Calculated properties

Crystal & Symmetry & System & Theory & Strain normal to the (001) plane [%] \\
\hline
MgSc4Al5 & P4/mmm & -1.5% biaxial strain in the (001) plane & DFT-r2SCAN & 2.600 \\
SrCa4Ag5 & P4/mmm & +1% biaxial strain in the (001) plane & DFT-r2SCAN & -0.623 \\
Nb3Se2 & I4/mmm & +2% biaxial strain in the (001) plane & r²SCAN+D3(BJ) & -1.065 \\
Cd2Hg2ZnS5 & #119 & ε_biax = -0.5% in the (001) plane & DFT-HSE06 & 0.672 \\
NaTbO2 & #141 & ε_biax = -0.5% in the (001) plane & DFT-PBEsol & 0.628 \\